crystal; space group; theory; total magnetic moment per atom [Bohr magnetons per atom]
BaRh2O4; Fd-3m; r²SCAN; 0.00